DFT results

PET-OMat-S (machine-learned potential) run on Pd2PtAuZn (space group Cmcm) finished: unit cell volume = 309.8 Å³, number of formula units Z = 4, volume per atom = 15.49 Å³
GGA-PBEsol run on Mn5Fe3N2 (space group No. 139) (remark: doubtful) finished: unit cell volume = 197.1 Å³, number of formula units Z = 2
r2SCAN+rVV10 run on CsBiCl4 (space group No. 36) finished: unit cell volume (Z = 4) = 816.2 Å³
GGA-PBEsol run on In2NSb (space group No. 123) finished: unit cell volume (4 atoms) = 84.61 Å³
DFT-LDA run on Ti3Te2 (space group No. 139) finished: unit cell volume (10 atoms) = 208.3 Å³, volume per atom = 20.83 Å³
r²SCAN run on titanium dioxide (TiO2) (space group No. 12) finished: unit cell volume (Z = 16) = 571.2 Å³
r2SCAN+U run on MgIn2VO6 (space group No. 1) finished: unit cell volume = 112.4 Å³, number of formula units Z = 1
r²SCAN run on Ti4PdPt3 (space group No. 42) finished: unit cell volume = 494.5 Å³, number of atoms in the cell = 32